Computed values

Formula, Symmetry, System, Theory, Remark, Deepest defect level from the nearest band edge (HSE06) [eV], "Hi donor depth below the CBM, calculated with the HSE06 hybrid functional [eV]"
Cd2F6Hg, #164, H_{i}, a hydrogen-like model (on r2SCAN+rVV10's band mass), a hydrogen-like estimate, 0.08, 0.08